Calculated properties

crystal  symmetry  system  functional  remark  formation energy for EF in the middle of the band gap [eV]
tetragonal Mg2HgZnSe4  I-42m  V_Zn, in the growth that favours it most  r²SCAN+rVV10 with HSE06 band edges  further charges may be stable  1.84
SrLaAgSe2S  Cmcm  F on Se's site, in the growth that favours it most  r²SCAN+rVV10 with HSE06 band edges  further charges may be stable  1.77
trigonal Mg2CdO3  P-3m1  Cl_O, site 2d at 1/3 2/3 0.81, in the growth that favours it most  r²SCAN with HSE06 band edges  further charges may be stable  1.94
monoclinic Na3BP2  P21/c  Si_P, site 4e at 0.0 0.72 0.36, in the growth that favours it most  r²SCAN with HSE06 band edges  -  2.50